Computed values

[r2SCAN+rVV10 shifted to the HSE06 gap] magnesium telluride (space group Pm-3n): direct optical absorption onset E_onset at 10 μm⁻¹ = 4.25 eV, α at 589 nm (direct transitions only) = 0.00 per μm, theoretical maximum power conversion efficiency of a 0.5 μm thick solar cell from direct absorption = 3.5 %